Computed values

According to r2SCAN+rVV10, Fm-3m ZrC(100) on I4/mcm Co2B(101) has a separation work of 3.59 J m-2, a minimum distance across the interface d_min of 1.66 Å and a ΔΦ (film relative to the substrate) of -0.47 eV.
At the r2SCAN+rVV10 level, P6_3/mmc AgCoO2(0001) on top of C2/c Nb2O5(100) shows a separation work of 1.05 J m-2, a minimum distance across the interface d_min of 2.11 Å and an interfacial dipole of -0.76 eV.
According to r2SCAN+rVV10, Fm-3m Rh(111) on top of Fm-3m K2PtCl6(111) (remark: this method failed a lab check: work of separation) has a separation work of 0.89 J m-2.
At the r2SCAN+rVV10 level, I4/mmm SrO2(001) on top of Fm-3m NaI(100) shows a separation work of 0.28 J m-2, a minimum distance across the interface d_min of 2.48 Å and an interfacial dipole of -0.38 eV.
At the r2SCAN+rVV10 level, I4/mcm Mo2B(001) on F-43m GaP(100) (remark: this method failed a lab check: work of separation) shows a separation work of 3.73 J m-2.
At the r2SCAN+rVV10 level, P21/m HfSe3(001) on R3m GeTe(11-20) shows a separation work of 0.16 J m-2, a minimum distance across the interface d_min of 2.56 Å and an interfacial dipole of 0.34 eV.
At the r2SCAN+rVV10 level, P4_2/mnm V8N(100) on top of P4/nmm NdOCl(001) (remark: this method failed a lab check: work of separation) shows a separation work of 1.10 J m-2.
According to r2SCAN+rVV10, P6_3/mmc Ti2AlN(0001) on top of Fm-3m YB12(111) has a separation work of 8.72 J m-2, a minimum distance across the interface d_min of 2.36 Å and a ΔΦ (film relative to the substrate) of -1.26 eV.
According to r2SCAN+rVV10, P6_3mc ZnO(11-20) on top of I-42m Zr3GeO8(101), coincidence cell 2 has a separation work of 1.83 J m-2, a minimum distance across the interface d_min of 1.94 Å and an interfacial dipole of 0.815 eV.
At the r2SCAN+rVV10 level, C2/c Ta2O5(110) on top of I4/mmm BaO2(001) shows a separation work of 0.94 J m-2, a minimum distance across the interface d_min of 2.06 Å and an interfacial dipole of 1.54 eV.
At the r2SCAN+rVV10 level, Fd-3m Si(100) on top of Pbca PdSe2(001) shows a separation work of 1.41 J m-2, a minimum distance across the interface d_min of 2.29 Å and an interfacial dipole of -0.07 eV.
At the r2SCAN+rVV10 level, P2_13 FeSi(100) on top of P4_2/mnm FeGa3(001) shows a separation work of 3.14 J m-2, a minimum distance across the interface d_min of 2.25 Å and an interfacial dipole of 0.58 eV.
At the r2SCAN+rVV10 level, Fm-3m Ag(100) on top of Pm-3m RbMnF3(100) (remark: this method failed a lab check: work of separation) shows a separation work of 0.771 J m-2.
At the r2SCAN+rVV10 level, F-43m CdTe(110) on top of I4/mmm Sr4As2O(001), coincidence cell 2 shows a separation work of 0.651 J m-2, a minimum distance across the interface d_min of 2.62 Å and an interfacial dipole of 1.59 eV.
At the r2SCAN+rVV10 level, I-42m Cu2ZnGeSe4(001) on top of I-4 Cu2ZnSnS4(001), coincidence cell 2 shows a separation work of 1.16 J m-2, a minimum distance across the interface d_min of 2.19 Å and an interfacial dipole of -0.163 eV.
According to r2SCAN+rVV10, R-3m Ba2NF(0001) on R-3m NiCl2(0001) has a separation work of 0.435 J m-2, a minimum distance across the interface d_min of 2.86 Å and an interfacial dipole of -2.29 eV.